HfZnSi (Pnma), (210) surface, slab: large
functional: DFT (r2SCAN)
r²SCAN ΔE_ads(H): -0.32 eV

vanadium copper antimonide V2Cu3Sb4 (P6_3/mmc), (11-20) face
functional: DFT (r2SCAN)
r²SCAN ΔE_ads(H): -0.278 eV

(10-10) AlHf2C MAX phase surface, slab: large
functional: DFT (r2SCAN)
r²SCAN ΔE_ads(H): -0.98 eV

(110) alpha-ThSi2-type LaGe2 surface, slab: large
functional: DFT (r2SCAN)
r²SCAN ΔE_ads(H): 0.099 eV